When Hf3PdRu2 [P4/mmm] is calculated with PBEsol, the lowest Γ-point phonon frequency excluding acoustic modes (imaginary reported as negative) is 64.72 cm^-1. We ran MACE-MPA-0 (machine-learned potential) on HgSSe4Zn4 [R3m] and found that its lowest Γ-point phonon frequency excluding acoustic modes (imaginary reported as negative) is 23.01 cm^-1. We ran HSE06 on Be4PbSSe4 [I-4m2] (using the CdBe4SSe4 cell parameters) and found that its lowest Γ-point phonon frequency excluding acoustic modes (imaginary reported as negative) is -28.72 cm^-1. We ran BEEF-vdW on I6MgRbSb [P312] (at 6 GPa) and found that its lowest Γ-point phonon frequency excluding acoustic modes (imaginary reported as negative) is -34.74 cm^-1. We ran PBEsol on AgCdTi4 [P4/mmm] and found that its lowest Γ-point phonon frequency excluding acoustic modes (imaginary reported as negative) is 70.60 cm^-1, its ρ_ab (phonon-limited, 300 K) is 50.63 uOhm cm, its phonon-limited resistivity along the c axis at 300 K is 34.60 uOhm cm, its electron-phonon coupling strength λ is 0.411 and its conduction-electron mean free path at 300 K is 4.838 nm. When MoTi5 [P-1] is calculated with EAM (force field), the lowest Γ-point phonon frequency excluding acoustic modes (imaginary reported as negative) is 56.50 cm^-1. When C2CrN4Nb4V [Cm] (ε_biax = -3% in the (100) plane) is calculated with PET-OMAD-S (machine-learned potential), the lowest Γ-point phonon frequency excluding acoustic modes (imaginary reported as negative) is 180.8 cm^-1. When AgAl3Ba [I4mm] is calculated with PET-OMAD-S (machine-learned potential), the lowest Γ-point phonon frequency excluding acoustic modes (imaginary reported as negative) is 89.26 cm^-1.